DFT results

According to r²SCAN+rVV10, C15H11ClLiN3O4 (P-1, triclinic) has a principal EFG component V_zz at the Li site of 0.178 ×10²¹ V/m², a Li-site field-gradient asymmetry parameter of 0.06, a magnitude of the Li quadrupole coupling constant of 0.172 MHz, a highest ν_NQR(Li) of 0.086 MHz, a principal EFG component V_zz at the Cl site of 1.19 ×10²¹ V/m² and a Cl-site field-gradient asymmetry parameter of 0.49.

At the r²SCAN + SOC level, intermetallic MnNiIrGa (I-4m2, tetragonal) shows a magnetocrystalline anisotropy constant of 7.76 MJ/m³ and an E_MCA of 2.5 meV per magnetic atom.

According to DFT (r2SCAN), Sc5Co2In4 (Pbam) has a crystallographic density D_x of 6.13 g/cm³, a decomposition energy (negative if stable) of 2 meV atom⁻¹, an E_coh of 4.05 eV atom⁻¹ and a DOS at E_F of 0.48 per eV per atom.

According to hybrid DFT (HSE06), KNaSeO3 (P-3m1) has a computed E_gap of 5.66 eV.

At the DFT (r2SCAN) level, CrMnFeSb (F-43m) (remark: metallic, and in good metals electrons carry most of the heat) shows a K/μ of 2.03, a longitudinal sound velocity of 4.64 km/s, a shear wave velocity of 2.53 km/s, a mean sound velocity v_m of 2.82 km/s, a characteristic Debye temperature Θ of 343 K and a minimum lattice thermal conductivity of 0.90 W m-1 K-1.

At the Boltzmann equation in r²SCAN, with W's mass set to 96 level, BaW2O4(PO4)2 (P21/c, monoclinic) (temperature: 300, mass of: W, mass: 96.0) shows an off-diagonal share of the phonon thermal conductivity at 300 K from r2SCAN Boltzmann transport with one atomic species assigned a different mass of 10.93 %, a Γ_4ph/Γ_total of heat-carrying phonons at 300 K (r2SCAN, BTE, mass of one element changed) of 11.7 %, a phonon mean free path at 50% cumulative lattice thermal conductivity at 300 K (BTE, r2SCAN, one element's mass changed) of 17.6 nm, a κ_L along a at 300 K (BTE, r2SCAN, one element's mass modified) of 3.83 W m-1 K-1, a κ_L along b at 300 K (r2SCAN, phonon BTE, modified mass for one element) of 2.09 W m-1 K-1 and a c-axis lattice thermal conductivity at 300 K from the Boltzmann transport equation in r2SCAN with the atomic mass of one element altered of 2.14 W m-1 K-1.

According to r²SCAN shifted to the HSE06 gap, Ac2O2(SO4) (C2/c) has a zero-frequency electronic refractive index of 1.82, a high-frequency relative permittivity of 3.33, a 589 nm refractive index of 1.84, a Δn(λ → ∞) of 0.016, a birefringence at 589 nm of 0.017 and an Abbe number of 61.

At the r²SCAN+U level, cesium iron oxide (Cs4Fe2O5) (C2/c, monoclinic) shows a n(Cs 5p) per atom summed over filled states of 5.9, a cesium 5p band centre (filled states only, valence band top at zero) of -8.04 eV, a n(Fe 3d) per atom summed over filled states of 5.8, an iron 3d band centre (filled states only, valence band top at zero) of -4.68 eV, a n(O 2p) per atom summed over filled states of 5.3 and an oxygen 2p band centre (filled states only, valence band top at zero) of -1.73 eV.

At the DFT (r2SCAN) level, BaCaAl4O8 (P-31m) shows a rate of change of the band gap with pressure of 52.6 meV/GPa, a computed volumetric deformation potential of the energy gap of -5.83 eV, a computed a_V (lowest direct gap) of -5.83 eV and an incompressibility K of 111 GPa.

At the r²SCAN+rVV10 level, Y6AsTe5 (C2/m, monoclinic) shows an elastic tensor component C46 of 21.7 GPa.

At the DFT (r2SCAN) level, LaY(AsO4)2 (I-4, tetragonal) shows a computed minimum direct energy gap of 4.89 eV.

At the DFT (PBEsol) level, scandium sodium selenide (ScNaSe2) (R3m, rhombohedral) (at the lattice parameters of ScAgSe2) shows a static dielectric constant ε_0 of 13.0.

At the r²SCAN+rVV10 level, Pr2(C2O4)3·6H2O (P21/c, monoclinic) shows a ΔE(VB1–VB2) of 0.00 eV.

According to r²SCAN + SOC, holes in YInS3 (P21/m) has a S (300 K, doping 1e+18 cm⁻³) of 591 μV/K, a S (300 K, doping 1e+19 cm⁻³) of 394 μV/K, a S (300 K, doping 1e+20 cm⁻³) of 208 μV/K and a S (300 K, doping 1e+21 cm⁻³) of 59 μV/K.

At the PBE0 level, a F–F defect pair (F_O–F_i) in quartz (SiO2) (P3221, trigonal) shows a (0/2-) level relative to the valence band maximum of 7.46 eV.

According to r²SCAN+rVV10, SrPdS2O (Cmcm) has an E_f of -1.21 eV atom⁻¹.